Calculated properties

Calculations on Mg2Cd [#15] with HSE06 yield a density of states within about 0.2 eV of the Fermi energy of 0.270 states/eV per atom.
With r2SCAN+rVV10 shifted to the HSE06 gap, we obtain for RbCaICl2 [#123] an index of refraction at 589 nm for light polarized perpendicular to the c-axis of 1.73 and a refractive index n in the crystallographic c direction at λ = 589 nm of 1.76.
Calculations on Zr5Sn3P [P63/mcm] with r2SCAN, with independent particles yield a k (film, λ = 193 nm) of 2.40 and an optical constant n of the film at a wavelength of 193 nm of 1.76.
Calculations on the Ca5Ir3O12 (11-20) surface [#189] (terminated by 2 Ca, with 2 O and O beneath) with r2SCAN yield an electron work function of 2.4 eV.